First-principles data

With r2SCAN with spin-orbit coupling in second variation, we obtain for MnFeO3 (P-1) (remark: hardly tested for such a crystal) an orbital magnetic moment of the most magnetic atom (r2SCAN) of 0.018 Bohr magnetons.